| Crystal | Space group | Case | Functional | Remark | Result |
|---|---|---|---|---|---|
| Ni$_{3}$Pd$_{4}$Co | P3m1 | (11-20) surface, slab thickness = 3.9 Å | EAM (force field) | - | surface energy σ 1.85 J m⁻² |
| PdRh$_{2}$Fe$_{3}$ | P4/mmm | - | r2SCAN meta-GGA | - | formation energy from the elements -0.16 eV atom⁻¹ |
| SrNiSn3 | I4mm | dilute Co solute | r2SCAN meta-GGA | it replaces Ni; with a chemical potential of -0.42 eV for the replaced atom | heat of solution ΔH$_{sol}$ from the pure element 0.24 eV |
| NbTa$_{3}$C$_{4}$ | Cmmm | (201) surface, NbTa3C4-terminated, with NbTa3C4 beneath | r2SCAN meta-GGA | - | azimuthally averaged tensile surface stress 4.6 N/m |